Simulation summary

B31 NiSi, +5.4% shear, axes [001] and [100]
functional: DFT (LDA)
mean density of states in a window of roughly ±0.2 eV centred on EF: 0.277 states/eV per atom

Ti2Zr2N3 (C2/m)
functional: WC
mean density of states in a window of roughly ±0.2 eV centred on EF: 0.383 states/eV per atom